Simulation summary

Q: What does r2SCAN+rVV10 give for AsBr3La3 in Pm-3m?
A: The conventional cell volume is 223.4 Å³ and the number of formula units Z is 1.